DFT results

revPBE predicts that La2YAlO6 [Amm2] has a volume of the unit cell (20 atoms) of 295.6 Å³ and a volume per atom of 14.78 Å³. rev-vdW-DF2 predicts that SnReS2Se2 [P3m1] has a volume of the unit cell of 131.1 Å³ and a number of formula units Z of 1. r²SCAN predicts that Ca3Al3TaSi2O14 [P321] has a volume of the unit cell (Z = 1) of 273.5 Å³. r²SCAN gives CaAg2O4 [C2/c] a volume of the unit cell (28 atoms) of 427.3 Å³. MACE-MPA-0 (machine-learned potential) gives NbAl12 [Im-3] a volume of the unit cell (26 atoms) of 439.5 Å³. r2SCAN+D3(BJ)-ATM gives Ag2LuGaSe2Te2 [C2] a volume of the unit cell (Z = 2) of 473.0 Å³ and a volume per atom of 29.56 Å³. r²SCAN gives CaCd3Zn4Al4As4S8 [R3m] a volume of the unit cell (hexagonal axes, 72 atoms) of 1560 Å³ and a volume per atom of 21.66 Å³. r2SCAN+D4 predicts that SrHOI [P63mc] has a volume of the unit cell (8 atoms) of 180.2 Å³ and a volume per atom of 22.53 Å³.